When TiOBr (Pmmn) (at 300 K) is calculated with r2SCAN+U+rVV10, the median MFP of heat-carrying phonons is 20 nm, the median velocity of the phonons responsible for heat conduction is 2.9 km/s and the κ-weighted median phonon relaxation time is 7.5 ps.